Simulation summary

molybdenum dinitride (P$\bar{6}$m2) by r2SCANh -> theoretical minimum direct band gap 1.77 eV, calculated density 7.34 g cm⁻³, signed distance to the hull of all other phases (positive above) 42 meV atom⁻¹